DFT results

Crystal & Space group & Method & Result \\
\hline
NaRhSe$_{2}$ & R-3m, #166 & r2SCAN & cell volume V (hexagonal axes, Z = 3) 244.2 Å³ \\
LaPdH$_{3}$ & P-6m2, #187 & r2SCAN & conventional cell volume (5 atoms) 70.05 Å³ \\
Fe$_{2}$CoPt & Immm, #71 & PBE & volume of the unit cell (8 atoms) 102.6 Å³; volume per atom 12.82 Å³ \\
Sr$_{2}$MnO$_{2}$Cl$_{2}$ & I4/mmm, #139 & r2SCAN & unit cell volume 261.0 Å³; number of formula units Z 2 \\
VPS$_{3}$ & C2/m, #12 & r2SCAN+rVV10 & conventional cell volume (20 atoms) 385.6 Å³; volume per atom 19.28 Å³ \\
Bi2Te2Se & P21/m & PBEsol & unit cell volume (10 atoms) 321.8 Å³ \\
LaCuSi & P-6m2 & LDA & unit cell volume (3 atoms) 60.58 Å³ \\
Bi$_{2}$CoSnO$_{6}$ & P2$_{1}$, #4 & r2SCAN+U+rVV10 & cell volume V 258.0 Å³; number of formula units Z 2; volume per atom 12.90 Å³ \\